Formula	Space group	Method	Unit cell volume [Å³]	Number of formula units Z
SnGe6Pb	P3m1	DFT (LDA)	204.1	1